{"formula": "amorphous C37H34Si29 at 2.039 g/cm³", "xc": "r2SCAN+rVV10", "remark": "a learned potential made the glass", "Young's modulus of elasticity [GPa]": 130, "average bond length d_avg [Å]": 1.890, "formation energy [eV/atom]": 0.00129, "p [GPa]": -2.4}